| compound | symmetry | theory | result |
|---|---|---|---|
| monoclinic Al4P3As | Cm | DFT-PBEsol | hole conductivity effective mass (directional harmonic mean) 0.315 m₀; G_VRH 44.16 GPa; modulus of elasticity (Hill average) 112.5 GPa |
| RbXeF5 | Cmcm | DFT-r2SCAN | E_f -1.37 eV atom⁻¹ |